Q: What does DFT (r2SCAN) give for orthorhombic Ni<sub>7</sub>Co<sub>3</sub> in #38?
A: The K<sub>0</sub> is 218 GPa.

Task: estimate the DFT (r2SCAN) result for orthorhombic Ni<sub>2</sub>FeB in #62.
Answer: K<sub>0</sub> 225 GPa

Q: What does DFT (r2SCAN) give for cubic RhNaFr<sub>2</sub>F<sub>6</sub> in #225?
A: The K<sub>0</sub> is 41 GPa.

Task: estimate the r²SCAN+rVV10 result for monoclinic C<sub>4</sub>H<sub>6</sub>O<sub>4</sub>Zn in #14.
Answer: K<sub>0</sub> 11 GPa

Task: estimate the DFT (r2SCAN) result for GdCoSi3 in Fmm2.
Answer: K<sub>0</sub> 129 GPa

Task: estimate the DFT (r2SCAN) result for rhombohedral ZrY<sub>3</sub>O<sub>6</sub> in #148.
Answer: K<sub>0</sub> 153 GPa

Task: estimate the DFT (r2SCAN) result for orthorhombic Ir<sub>3</sub>RhV<sub>2</sub> in #65.
Answer: K<sub>0</sub> 308 GPa

Q: What does r²SCAN+rVV10 give for triclinic NbS<sub>2</sub>Br<sub>2</sub> in #2?
A: The K<sub>0</sub> is 27 GPa.

Task: estimate the DFT (r2SCAN) result for orthorhombic In<sub>2</sub>Mg<sub>5</sub>Ca in #71.
Answer: K<sub>0</sub> 39 GPa

Q: What does DFT (r2SCAN) give for monoclinic WSb<sub>2</sub>S in #12?
A: The K<sub>0</sub> is 55 GPa.

Task: estimate the DFT (r2SCAN) result for Sr3TeO6 in P21/c.
Answer: K<sub>0</sub> 113 GPa

Task: estimate the DFT (PBEsol) result for hexagonal AlWB<sub>4</sub> in #191.
Answer: K<sub>0</sub> 243 GPa